First-principles data

- Ti2GeSi3 [Pmmn, orthorhombic]: r2SCAN mean phonon frequency (Ti) 261 cm-1, mean phonon frequency (Ge) 188 cm-1, mean phonon frequency (Si) 293 cm-1
- Rh3Er2Si [R-3m, rhombohedral]: r2SCAN mean phonon frequency (Er) 99 cm-1, mean phonon frequency (Rh) 148 cm-1, mean phonon frequency (Si) 270 cm-1
- PdNi2F6 [P42/mnm, tetragonal]: r²SCAN+U mean phonon frequency (Ni) 232 cm-1, mean phonon frequency (Pd) 171 cm-1, mean phonon frequency (F) 304 cm-1
- BaSc2Si3O10 [P21/m]: r2SCAN mean phonon frequency (Ba) 101 cm-1, mean phonon frequency (Sc) 281 cm-1, mean phonon frequency (Si) 591 cm-1, mean phonon frequency (O) 494 cm-1
- Ba2Si3O8 [P21/c, monoclinic]: r2SCAN mean phonon frequency (Ba) 96 cm-1, mean phonon frequency (Si) 594 cm-1, mean phonon frequency (O) 488 cm-1
- NaVO2F2 [P21]: r2SCAN mean phonon frequency (Na) 191 cm-1, mean phonon frequency (V) 374 cm-1, mean phonon frequency (O) 442 cm-1, mean phonon frequency (F) 299 cm-1
- Cu3AsS4 [P-43m, cubic]: r2SCAN mean phonon frequency (Cu) 126 cm-1, mean phonon frequency (As) 177 cm-1, mean phonon frequency (S) 248 cm-1
- Ag2CrO4 [Pnma]: r2SCAN mean phonon frequency (Ag) 79 cm-1, mean phonon frequency (Cr) 418 cm-1, mean phonon frequency (O) 403 cm-1
- KLaFeC6N6 [P-31c, trigonal]: r2SCAN mean phonon frequency (K) 111 cm-1, mean phonon frequency (La) 109 cm-1, mean phonon frequency (Fe) 356 cm-1, mean phonon frequency (C) 735 cm-1, mean phonon frequency (N) 534 cm-1
- Cu2CdSiSeS3 [Cm]: r2SCAN mean phonon frequency (Cu) 112 cm-1, mean phonon frequency (Cd) 96 cm-1, mean phonon frequency (Si) 371 cm-1, mean phonon frequency (Se) 163 cm-1, mean phonon frequency (S) 275 cm-1
- mullite-type Mn2LaO5: r²SCAN+U mean phonon frequency (La) 144 cm-1, mean phonon frequency (Mn) 308 cm-1, mean phonon frequency (O) 439 cm-1
- Cu3AsSeS3 [Cm, monoclinic]: r2SCAN mean phonon frequency 182 cm-1, Debye temperature of the mean phonon frequency 349 K, widest phonon gap 21 cm-1, zero point energy 33.9 meV/atom, isochoric specific heat at 298 K 0.419 J/(g K)
- Bi3SbS6 [P21/m, monoclinic]: r²SCAN+rVV10 mean phonon frequency (Bi) 75 cm-1, mean phonon frequency (Sb) 94 cm-1, mean phonon frequency (S) 202 cm-1
- Cu2AgSbS4 [I-42m, tetragonal]: r2SCAN mean phonon frequency 175 cm-1, Debye temperature of the mean phonon frequency 335 K, widest phonon gap 67 cm-1, zero point energy 32.5 meV/atom, isochoric specific heat at 298 K 0.382 J/(g K)
- SrLiBO3 [P21/c, monoclinic]: r2SCAN mean phonon frequency (Li) 414 cm-1, mean phonon frequency (Sr) 143 cm-1, mean phonon frequency (B) 901 cm-1, mean phonon frequency (O) 459 cm-1
- MoAgO3F [P21/m, monoclinic]: r2SCAN mean phonon frequency (Ag) 89 cm-1, mean phonon frequency (Mo) 275 cm-1, mean phonon frequency (O) 430 cm-1, mean phonon frequency (F) 267 cm-1